First-principles data

When monoclinic Co₃Bi₂S₂ [#12] is calculated with SevenNet-0 (machine-learned potential), the volume of the unit cell (28 atoms) is 556.6 Å³.
We ran r2SCAN+rVV10 on triclinic FrSb₂Se₄ [#2] and found that its volume of the unit cell is 443.9 Å³ and its number of formula units Z is 2.
When trigonal Zr₄Al₂C₅ [#164] is calculated with r2SCAN meta-GGA, the volume of the unit cell (Z = 1) is 138.3 Å³.
We ran r2SCAN meta-GGA on Ba11Sr3 [Immm] and found that its volume of the unit cell is 1826 Å³ and its number of atoms in the cell is 28.
When triclinic La₂Bi₇O₁₄ [#1] is calculated with r2SCAN+rVV10, the volume of the unit cell is 396.5 Å³ and the number of atoms in the cell is 23.
We ran r2SCAN meta-GGA on K2HfMoO6 [P4/mmm] and found that its volume of the unit cell (10 atoms) is 130.2 Å³.
We ran r2SCAN+rVV10 on rhombohedral Rb₃AuS₂ [#167] and found that its volume of the unit cell (hexagonal axes, 36 atoms) is 1249 Å³ and its volume per atom is 34.70 Å³.
When trigonal Pt₄Cu₃AgBi₈ [#164] is calculated with DFT (PBEsol), the volume of the unit cell (Z = 1) is 357.5 Å³.
We ran r2SCAN meta-GGA on monoclinic Na₃CeU₂N₆ [#12] and found that its volume of the unit cell is 363.4 Å³ and its number of formula units Z is 2.
When cubic NaNdSe₂ [#227] is calculated with DFT (PBE), the volume of the unit cell is 1780 Å³ and the number of atoms in the cell is 64.
We ran MACE-MPA-0 (machine-learned potential) on Ca3Ga [Fm-3m] and found that its volume of the unit cell (16 atoms) is 484.8 Å³.
When monoclinic Tl₂PbNpI₈ [#10] is calculated with r2SCAN+U, the volume of the unit cell (12 atoms) is 572.2 Å³.
We ran r2SCAN+rVV10 on monoclinic SeI₂O₆ [#15] and found that its volume of the unit cell (Z = 4) is 600.8 Å³.
We ran r2SCAN+D3(BJ) on InGa3PSb3 [Pmm2] and found that its volume of the unit cell (8 atoms) is 220.5 Å³.
When Fe3Co4Al [Im-3m] is calculated with r2SCAN meta-GGA, the volume of the unit cell is 182.9 Å³ and the number of formula units Z is 2.
We ran HSE06 hybrid DFT on tetragonal CaIn₂Te₄ [#87] and found that its volume of the unit cell is 529.9 Å³, its number of atoms in the cell is 14 and its volume per atom is 37.85 Å³.